Computed values

Calculations on InTiNbO6 (P42nm) with HSE yield a theoretical bandgap energy of 3.73 eV. With rev-vdW-DF2, we obtain for lithium cyanamide (Li2CN2) (I4/mmm) a theoretical bandgap energy of 3.49 eV. With G0W0 with spin-orbit coupling, we obtain for PdPbF6 (R-3) a theoretical bandgap energy of 4.24 eV. Calculations on NeIn (P-3m1) with rev-vdW-DF2 yield a theoretical bandgap energy of 0.00 eV.